Simulation summary

Compound & Space group & Functional & Elastic tensor component C$_{46}$ [GPa] \\
\hline
Sc3Bi2Te & C2/m & r2SCAN+rVV10 & 18.7 \\
Ti$_{8}$Ge$_{2}$Sb & No. 12 & r2SCAN & 12.5 \\